crystal & space group & case & theory & remark & energy of the highest-frequency phonon mode [meV] \\
\hline
cubic Laves phase HfMo$_{2}$ & - & - & r2SCAN meta-GGA & - & 41 \\
Mo$_{6}$AlGe & #200 & - & r2SCAN meta-GGA & - & 44 \\
LaRu$_{2}$PN & #63 & - & r2SCAN meta-GGA & - & 88 \\
ordered Sc$_{0.5}$Al$_{0.5}$N & #26 & electron carriers & PBEsol on HSE06 bands & Along at least one direction, the mobility isn't converged; The power factor isn't converged with the carriers' mesh of wavevectors & 107 \\